First-principles data

1. CrMn₃Se₆ (space group R-3): DFT-HSE06 theoretical bandgap energy 0.00 eV
2. CoGeSe (space group P2₁/c), (001) slab: DFT-r2SCAN (remark: on (001), next to Co and Ge) kinetic barrier to dissociative adsorption of H₂ gas with the r2SCAN meta-GGA 0.62 eV, r²SCAN barrier height ΔE‡ for dissociating adsorbed H₂ 1.08 eV, transition-state energy ETS for dissociative adsorption of H₂ (r²SCAN) 0.62 eV
3. Hf₂CTe (space group P6₃/mmc): DFT-r2SCAN distance between the nearest hafnium and carbon atoms 2.33 Å, distance between the nearest hafnium and tellurium atoms 2.94 Å
4. YbPd(CO3)2 (space group P-1): DFT-r2SCAN spin polarisation P(EF) -100 %
5. PdZn₂Br₆ (space group C2/m): optB86b-vdW mean atomic volume 29.8 Å3/atom
6. Zn₃MgBa (space group P4₂/mmc): DFT-r2SCAN enthalpy of formation -0.15 eV atom⁻¹
7. cuprite (Cu₂O), pair made of nitrogen incorporated on the oxygen sublattice and a vacancy on the copper sublattice: DFT-r2SCAN (0/−) thermodynamic transition level above the valence band edge 0.12 eV
8. Mn₂ErO₅ (space group Pbam): r2SCAN+U mean on-site interatomic force constant (IFC) for Er 209 N/m, mean on-site interatomic force constant (IFC) for Mn 418 N/m, mean on-site interatomic force constant (IFC) for O 228 N/m
9. Cr₃Si (100) (Pm-3n)/AlInAs₂ (100) (P-4m2) [zincblende (110)] interface: r2SCAN+rVV10 with HSE06 band edges (remark: this method failed a lab check: a barrier's change between two metals on one substrate) n-type barrier height 0.660 eV, p-type barrier height 0.738 eV
10. TiSiO4 (space group I-4): DFT-PBEsol enthalpy of formation -2.95 eV atom⁻¹
11. CrMnTlI₆ (space group P312): r2SCAN+SOC magnetic polarization J (spin only) 0.27 T
12. AuRb₃Ge₄ (space group Pmmn): DFT-r2SCAN energy separation ΔE to the next valence band 0.00 eV
13. C₂₀H₈Cl₂N₄O₄ (space group P2₁/c): r2SCAN+rVV10 hole effective mass along [010] 9.4 m₀, hole effective mass at 14° from the a* axis 14 m₀, hole band mass in a direction inclined at 14° to [001] 14 m₀
14. alpha-Li₃BO₃, cerium incorporated on the lithium sublattice, crystallographic site 4e, x/a = 0.01, y/b = 0.23, z/c = 0.48: DFT-HSE06 (0/2−) thermodynamic transition level above the valence band edge 6.36 eV, (0/2−) thermodynamic transition level below the conduction band edge 0.91 eV
15. AlInBa₂O₅ (space group P6₃/mmc), conduction electrons: HSE06+SOC thermoelectric power at 900 K and a carrier density of 1e+18 cm⁻³ -537 μV/K, thermoelectric power at 900 K and a carrier density of 1e+19 cm⁻³ -340 μV/K, thermoelectric power at 900 K and a carrier density of 1e+20 cm⁻³ -156 μV/K
16. BaIn2SnBi2 (space group Pmc21): r2SCAN+rVV10 orbital-resolved DOS at EF for Bi 6p (eV⁻¹ per Bi atom) 0.23